First-principles data

## Bi4Mg2Sr3 (C2/m)
r2SCAN meta-GGA results
volume of the conventional unit cell: 610.8 Å³
number of atoms in the cell: 18
volume per atom: 33.93 Å³

## NiPtGeSi (P2_1/m)
GGA-PBEsol results
volume of the conventional unit cell: 112.7 Å³
number of formula units Z: 2